Calculated properties

Calculations on a-Al-Hf-Mg-O (cation ratio Al:Hf:Mg = 39:37:24) with r2SCAN+rVV10 (remark: a learned potential made the glass) yield a glass-limit thermal conductivity at 300 K from Cahill's formula of 1.1 W/(m K), a high-temperature limit of the Cahill-Pohl minimum thermal conductivity of 1.3 W/(m K), a vL of 5.91 km s⁻¹ and a transverse sound velocity of 3.17 km s⁻¹.